DFT results

Task: estimate the derived from HSE06, and from the study of self-trapping (r²SCAN, with the carrier's self-interaction removed), with any spin-orbit correction result for K2(NO2)(NO3) [P21/m].
Answer: calculated band gap, with any spin-orbit shift, less the depth of the self-trapped hole's level 1.44 eV

Q: What does derived from HSE06, and from the study of self-trapping (r²SCAN, with the carrier's self-interaction removed), with any spin-orbit correction give for α-Ta₂SrO₆?
A: The calculated band gap, with any spin-orbit shift, less the depth of the self-trapped hole's level is 2.68 eV.

Q: What does derived from HSE06, and from the study of self-trapping (r²SCAN, with the carrier's self-interaction removed), with any spin-orbit correction give for the sodium aluminum oxide NaAlO₂ [#8]?
A: The calculated band gap, with any spin-orbit shift, less the depth of the self-trapped hole's level is 2.28 eV.

Q: What does derived from HSE06, and from the study of self-trapping (r²SCAN, with the carrier's self-interaction removed), with any spin-orbit correction give for K₁₅Ga₇Al₈O₂₈NH₂F₃ [#1]?
A: The calculated band gap, with any spin-orbit shift, less the depth of the self-trapped hole's level is 2.19 eV.

Task: estimate the derived from HSE06, and from the study of self-trapping (r²SCAN+rVV10, with the carrier's self-interaction removed), with any spin-orbit correction result for S4O11 [P21].
Answer: calculated band gap, with any spin-orbit shift, less the depth of the self-trapped hole's level 1.66 eV